DFT results

HSE06 run on rock-salt MgSe in Fm-3m, #225, uniaxial strain ε = -4.5% along [111] finished: calculated minimum direct band gap = 3.291 eV; vs measured: unstrained MgSe (zinc blende, F-43m): band gap 4.05 eV (300 K)
r²SCAN + SOC run on Mg6Sn2Si (magnesium tin silicide) in Immm, #71 (remark: The undoped crystal's own electrons and holes change the coefficient by 10 μV/K or more up to 10¹⁸ per cm³ at 300 K, up to 10¹⁹ at 600 K and up to 10²⁰ at 900 K, and the second set's often at heavier doping and lower temperature too. Those values, of which some even have their sign reversed, hang on the gap, and on giving electrons and holes the same relaxation time. r2SCAN usually makes a gap too narrow. HSE06 gives these bands a gap of 0.26 eV) finished: thermopower S (undoped, T = 300 K) = -115 μV K⁻¹, thermopower S (undoped, T = 600 K) = -116 μV K⁻¹, thermopower S (undoped, T = 900 K) = -105 μV K⁻¹
r2SCAN run on cubic F10KY3 finished: C11 = 152 GPa, C12 = 65.1 GPa, C44 = 47.9 GPa
r2SCAN run on Ba2Pd3PtSn4 intermetallic in P-4m2, #115 finished: average QTAIM charge of Ba = 1.30 e, average QTAIM charge of Pd = -0.82 e, average QTAIM charge of Pt = -1.10 e, average QTAIM charge of Sn = 0.24 e
r²SCAN+rVV10 run on Tl2ZnSnBr6 (thallium zinc tin bromide) in R-3, #148 finished: average QTAIM atomic volume of Tl = 33.6 Å3, average QTAIM atomic volume of Zn = 11.5 Å3, average QTAIM atomic volume of Sn = 22.5 Å3, average QTAIM atomic volume of Br = 35.3 Å3
r²SCAN+U run on Zn2Mo3O8 in P63mc, at 600 K finished: phonon thermal conductivity (κph) = 4.8 W/m-K, isotope-pure lattice thermal conductivity (LTC) = 4.9 W/m-K, lattice thermal conductivity including grain-boundary scattering (100 nm grains) = 3.5 W/m-K, lattice thermal diffusivity αL = 1.4 mm²/s, CV/V = 3.46 MJ/(m³ K), anharmonic linewidth/frequency (heat-capacity-weighted, %) = 2.9
revTPSS run on CsLi2RhCl6 (cesium lithium rhodium chloride) in R-3, #148 (remark: doubtful: it includes the strain energy of another functional's geometry) finished: formation energy from the elements = -1.44 eV per atom
r2SCAN run on R-Nb2O5 in C2/m, #12, +0.75% equibiaxial strain in (100) finished: hole conductivity effective mass (directional harmonic mean) = 1.955 mₑ